Simulation summary

Crystal	Space group	Theory	Magnetocrystalline anisotropy energy per unit volume [MJ/m³]	Magnetocrystalline energy [meV per magnetic atom]	Anisotropy field [T]	Magnetic hardness parameter κ	Theoretical maximum energy product [kJ/m³]	Spin part of the magnetisation [T]
Co2Ni5Pt2	C2/m, #12	r²SCAN+SOC	1.47	0.14	4.0	1.46	174	0.93